Computed values

At the r2SCAN+rVV10 level, orthorhombic Cs$_{2}$Te$_{3}$ [Cmc2$_{1}$, #36] shows a shear modulus of 8.0 GPa, a Young's modulus of 20.1 GPa, a Poisson ratio of 0.26, a density of 4.83 g/cm³, a hydrostatic bulk modulus of 13.7 GPa and a universal anisotropy index of 0.28.

According to DFT-r2SCAN, Y4Rh3In [P4/mmm] has a nearest neighbours (Y–Rh) of 2.97 Å and a nearest neighbours (Y–In) of 3.11 Å.

At the Boltzmann equation in r2SCAN+rVV10 level, Ca4Ta2O9 [P-3c1] shows a share of the lattice thermal conductivity that is tunnelling between modes at 300 K by the Boltzmann equation in r2SCAN of 9.66 %, a ratio of the lattice thermal conductivity in r2SCAN with dispersion forces at 300 K in the best direction to that in the worst of 1.08, a lattice thermal conductivity in r2SCAN with dispersion forces at 300 K in the worst direction of 5.17 W/(m K), a mean width of the phonons, as a share of their frequency, in r2SCAN with dispersion forces at 300 K of 1.9 % and a mean lattice thermal conductivity at 300 K by the Boltzmann equation in r2SCAN of 5.32 W/(m K).

According to DFT-r2SCAN, orthorhombic Hf$_{2}$TaVGe$_{2}$ [Immm, #71] has a mean interband ε2 from 800 to 2500 nm of 31.

According to DFT-r2SCAN, tetragonal Zr$_{5}$MnZn$_{4}$ [P4/mmm, #123] has a log moment slope with log volume of 1.61 and a hydrostatic bulk modulus of 103 GPa.

At the DFT-r2SCAN level, hexagonal K$_{6}$MgO$_{4}$ [P6$_{3}$mc, #186] (T = 300 K) shows a frequency below which heat is carried (50%) of 42 cm-1 and a frequency below which heat is carried (90%) of 139 cm-1.

According to DFT-HSE06, Mg on C's site next to interstitial C in C [Fd-3m] (remark: Mg_C–C_i(0) has rearranged away from the named sites) has a binding energy (positive if they attract) (between neutral defects) of 4.95 eV.

According to r2SCAN+rVV10, cubic Cs$_{2}$InGaBr$_{6}$ [Fm-3m, #225] has a volume of 34.7 Å³ per atom.

At the DFT-HSE06 level, rhombohedral TlSeO$_{4}$ [R32, #155] shows a calculated band gap of 2.93 eV.

At the DFT-r2SCAN level, tetragonal ScCoAl$_{5}$ [P4/mmm, #123] shows a formation energy of -0.48 eV per atom.

At the DFT-r2SCAN level, Ni4RhGa [P-1] shows a formation energy of -0.15 eV per atom.

According to r2SCAN+U, LaYTi2O6 [Pmc21] has a field gradient Vzz (Ti) of 6.47 ×10²¹ V/m², a field gradient's asymmetry (Ti) of 0.75, a quadrupole coupling size (Ti) of 38.6 MHz and a highest NQR line (Ti) of 7.78 MHz.

According to r2SCAN+rVV10, a-(SnO$_{2}$)$_{0.71}$(WO$_{3}$)$_{0.16}$(ZnO)$_{0.13}$ (remark: a learned potential made the glass; this method failed its lab check; its conductivities tend to be low) has a Allen-Feldman thermal conductivity (600 K) of 0.817 W/(m K).

At the DFT-r2SCAN level, tetragonal Pt$_{4}$Cu$_{3}$Zn [I4/mmm, #139] shows a volume of 13.6 Å³ per atom.

At the DFT-r2SCAN level, a two-dimensional (2D) nanosheet of rhombohedral CaGe$_{2}$As$_{2}$ [R-3m, #166] (number of layers: 1) shows a calculated band gap of 1.06 eV.

According to DFT-PBEsol, monoclinic Ni$_{2}$Pd$_{6}$Te [C2/m, #12] has a density of 11.12 g/cm³ and a states at Fermi level of 1.26 per eV per atom.

At the DFT-r2SCAN level, monoclinic Pd$_{7}$Al$_{3}$ [C2/m, #12] shows a shear modulus of 61.6 GPa, a Young's modulus of 165 GPa, a Poisson ratio of 0.34, a density of 9.51 g/cm³, a hydrostatic bulk modulus of 174 GPa and a universal anisotropy index of 0.32.

According to SCAN+rVV10, the (001) facet of tetragonal CdSn$_{4}$Se$_{5}$ [I4/mmm, #139] (film 14.7 angstroms in thickness) (remark: doubtful: it includes the strain energy of another functional's geometry) has a surface energy of 0.39 J/m².

At the DFT-HSE06 level, tetragonal Na$_{2}$HgTe$_{2}$ [I4/mmm, #139] shows a calculated smallest direct gap of 2.064 eV and a median energy of the optical transitions of 5.180 eV.

According to DFT-r2SCAN, cubic K$_{2}$NaAgF$_{6}$ [Fm-3m, #225] has a Curie Weiss temperature of -40 K.

According to r2SCAN+U, monoclinic La$_{2}$CoGeO$_{6}$ [P2$_{1}$/c, #14] has a mean spins with what they induce (Co) of 3 μB.

At the DFT-r2SCAN level, hexagonal HfNbNi$_{6}$ [P-6m2, #187] shows a calculated band gap with spin-orbit coupling of 0.00 eV.

At the DFT-r2SCAN level, hcp Pr [P63/mmc] (remark: 4f levels left out) shows a calculated band gap of 0.00 eV. Measurements on Pr (phase not stated) find a band gap of 0 eV (metallic, no gap).

According to DFT-r2SCAN, monoclinic Ac(NO$_{3}$)$_{2}$Br [C2/c, #15] has a formation energy of -1.22 eV per atom.